DFT results

## SnCd₆Hg₃Li₂Te₄Se₈ in P4̄, tetragonal
r²SCAN+rVV10 results
unit cell volume: 711.1 Å³
number of atoms in the cell: 24
volume per atom: 29.63 Å³

## AlGaZn₂ in C2/m, monoclinic
HISS results
unit cell volume: 127.1 Å³
number of formula units Z: 2

## SnSi₂ in Cm, monoclinic
r2SCAN meta-GGA results
unit cell volume: 590.1 Å³
number of formula units Z: 8

## Y₂MgSiO₆ in R3̄, rhombohedral
DFT (PBEsol) results
unit cell volume (hexagonal axes, Z = 3): 306.3 Å³

## cubic ZrBaO₃
optPBE-vdW results
unit cell volume: 75.92 Å³
number of atoms in the cell: 5

## SnCrCuSe₄ in Imma, orthorhombic
r2SCAN meta-GGA results
unit cell volume: 618.5 Å³
number of formula units Z: 4

## Pb₃Si₃C₄Ge₂ in P3m1, trigonal
rev-vdW-DF2 results
unit cell volume (12 atoms): 213.5 Å³

## Hf2Nb2CN3 in Pmmm
DFT (PBEsol) results
unit cell volume: 88.67 Å³
number of atoms in the cell: 8

## ordered Ba₀.₂₅Ca₀.₇₅Se in P4/mmm, tetragonal
r²SCAN+rVV10 results
unit cell volume: 230.3 Å³
number of atoms in the cell: 8

## Ir₃CaB₂ in P6/mmm, hexagonal
r2SCAN meta-GGA results
unit cell volume (Z = 1): 79.56 Å³
volume per atom: 13.26 Å³

## CsNaZn2P2 in P4mm
vdW-DF2 results
unit cell volume: 158.0 Å³
number of atoms in the cell: 6
volume per atom: 26.33 Å³

## PdPtFeNb in I4̄m2, tetragonal
DFT (PBEsol) results
unit cell volume: 115.0 Å³
number of atoms in the cell: 8

## ordered Sr₀.₅Ba₀.₅RuO₃ in Fm3̄m, cubic
AM05 results
remark: doubtful
unit cell volume: 494.0 Å³
number of atoms in the cell: 40

## B₂NP in P6̄m2, hexagonal
r²SCAN+D3(BJ) results
unit cell volume (4 atoms): 52.77 Å³

## GaAgPdPt in P4mm, tetragonal
DFT-LDA results
unit cell volume (Z = 1): 58.38 Å³

## NbTa₂HfO₈ in Imm2, orthorhombic
MACE-MPA-0 (machine-learned potential) results
unit cell volume: 294.8 Å³
number of atoms in the cell: 24

## Ni₂ZrAs₂ in I4/mmm, tetragonal
MS-PBEl results
unit cell volume (10 atoms): 148.5 Å³

## AlGa₄N₂Sb₃ in R3m, rhombohedral
r2SCAN meta-GGA results
unit cell volume (hexagonal axes): 634.1 Å³
number of formula units Z: 3

## Nb₄Pb₃Ca₃S₁₆ in C2/m, monoclinic
DFT (PBEsol) results
unit cell volume (Z = 2): 1341 Å³

## ordered CdS₀.₇₅Se₀.₂₅ in P3m1, trigonal
SevenNet-l3i5 (machine-learned potential) results
unit cell volume (8 atoms): 217.1 Å³

## WNb₁₂Bi₃O₃₆ in P1, triclinic
r2SCAN meta-GGA results
unit cell volume: 669.8 Å³
number of atoms in the cell: 52

## ScIn3N4 in P-43m
SG4 results
unit cell volume: 121.1 Å³
number of atoms in the cell: 8
volume per atom: 15.14 Å³

## PbInYCl₆ in P312, trigonal
HSE06 hybrid DFT results
unit cell volume (9 atoms): 312.7 Å³
volume per atom: 34.75 Å³

## Al₂RuRh₄Cr in P4/mmm, tetragonal
SevenNet-l3i5 (machine-learned potential) results
unit cell volume: 111.1 Å³
number of atoms in the cell: 8

## InGa3Se3S in Pm
r²SCAN+D3(BJ) results
unit cell volume: 199.6 Å³
number of formula units Z: 1
volume per atom: 24.95 Å³

## CuGeSiO5 in P21/m
r²SCAN+U+rVV10 results
unit cell volume: 188.8 Å³
number of formula units Z: 2

## Ge₅SSe₉ in P3m1, trigonal
PBE+D3(BJ) results
unit cell volume: 329.7 Å³
number of formula units Z: 1

## hexagonal SnMn₃ in P6₃/mmc, hexagonal
MACE-MPA-0 (machine-learned potential) results
unit cell volume: 111.2 Å³
number of atoms in the cell: 8
volume per atom: 13.91 Å³

## Ta2CSeTe in P3m1
BEEF-vdW results
unit cell volume: 95.67 Å³
number of atoms in the cell: 5

## Hf4TeSe6S in P3m1
MACE-MPA-0+D3(BJ) (machine-learned potential) results
unit cell volume: 296.3 Å³
number of atoms in the cell: 12

## Mo₂WS₆ in Cm, monoclinic
CHGNet 0.3.0+D3(BJ) (machine-learned potential) results
unit cell volume: 315.1 Å³
number of formula units Z: 2

## HfVC in Fmmm
DFT (PBEsol) results
unit cell volume (24 atoms): 286.8 Å³
volume per atom: 11.95 Å³